* monoclinic magnesium dimolybdate (MgMo₂O₇) [No. 4]: r2SCAN shifted to the HSE06 gap absorption threshold for vertical transitions at α = 1 μm⁻¹ 5.17 eV, calculated absorption edge offset above Eg 0.04 eV, absorption threshold for vertical transitions at α = 10 μm⁻¹ 5.21 eV, direct absorption coefficient at 589 nm 0.00 per μm, photovoltaic efficiency limit of a 0.5 μm film from direct optical transitions 0.0 %
* RaCo2F6 [P-31m]: r2SCAN+U shifted to the HSE06 gap absorption threshold for vertical transitions at α = 1 μm⁻¹ 5.05 eV, calculated absorption edge offset above Eg 0.19 eV, absorption threshold for vertical transitions at α = 10 μm⁻¹ 7.96 eV, direct absorption coefficient at 589 nm 0.00 per μm, photovoltaic efficiency limit of a 0.5 μm film from direct optical transitions 0.0 %